With PBEsol+DMFT, we obtain for rhombohedral VGa3InSb5 [R3m] a maximum dynamically screened moment of a d shell in the paramagnetic state of 2.672 Bohr magnetons and a largest instantaneous d-shell moment m_inst of 2.963 Bohr magnetons.
With PBEsol+DMFT, we obtain for rhombohedral AlCo3Y2 [R-3m] a maximum dynamically screened moment of a d shell in the paramagnetic state of 0.227 Bohr magnetons, a largest instantaneous d-shell moment m_inst of 1.438 Bohr magnetons and a quasiparticle mass enhancement factor m*/mb of 1.424.
With PBEsol+DMFT, we obtain for the point defect V_{Fe}⁰ (site 1 of 4) in cubic Fe15Si [Pm-3m] (32 atoms per supercell) a maximum dynamically screened moment of a d shell in the paramagnetic state of 2.119 Bohr magnetons and a largest instantaneous d-shell moment m_inst of 2.503 Bohr magnetons.
Calculations on rhombohedral NiIn2Co5 [R3m] ((10-10) biaxial strain, ε = +2%) with PBEsol+DMFT yield a maximum dynamically screened moment of a d shell in the paramagnetic state of 1.232 Bohr magnetons, a largest instantaneous d-shell moment m_inst of 1.762 Bohr magnetons and a quasiparticle mass enhancement factor m*/mb of 2.912.